* FeCo₃Pd₃ [Imm2]: r2SCAN meta-GGA (remark: doubtful: it relaxed to a cell whose proportions differ from the given one's by over 8%; another spin order may be lower) magnetic moment 9.88 μB/formula unit
* NaTi5O8 [C2/m]: r2SCAN meta-GGA magnetic moment per formula unit 1.30 μB
* Mn₆FeCo [P4/mmm]: r2SCAN meta-GGA total magnetic moment 8.84 μB per formula unit
* NaCl-type PuP: HSE12s total spin moment 4.98 μB per formula unit
* Zr5FeZn4 [P4/mmm]: r2SCAN meta-GGA total spin moment 0.46 μB per formula unit
* KPrPdO₃ [C2/m]: DFT (PBE) (remark: 4f moments left out) total magnetic moment 0.00 μB/formula unit
* ThPaN2 [R-3m]: r2SCAN meta-GGA net magnetic moment 0.00 μB per formula unit
* MnFeGaO₄ [Imma]: r2SCAN meta-GGA total spin moment 0.00 μB/formula unit
* FeB-type HfB [Pnma]: r2SCAN meta-GGA magnetic moment 0.00 μB/formula unit
* Fe₂Au₃Ge [P6₃/mmc]: PBEsol+SOC (remark: another spin order may be lower) net moment 6.08 μB/formula unit
* TlFe₂S₂ [Cmcm]: r2SCAN meta-GGA magnetic moment 0.00 μB per formula unit
* MnPtPd₂ [P4/mmm]: DFT (PBEsol) (remark: other calculations of this phase find no net moment) magnetic moment 4.20 μB/formula unit
* LiMgPtSn [F4̄3m]: r²SCAN+rVV10 magnetic moment 0.00 μB/formula unit
* ScPt₄Zn₁₁ [P4/mmm]: DFT (PBEsol) net moment per formula unit 0.00 μB
* LuMnRuSi2 [I-4m2]: DFT (PBEsol) (remark: another spin order may be lower) total magnetic moment 2.59 μB/formula unit
* KLiMgTe₂ [I4̄m2]: optB86b-vdW total spin moment per formula unit 0.00 μB